At the DFT-r2SCAN level, tetragonal SrAu5Al (I-4m2) shows a reflectance (450 nm) of 56 %, a reflectance (550 nm) of 67 %, a reflectance (633 nm) of 64 % and a reflectance (650 nm) of 64 %.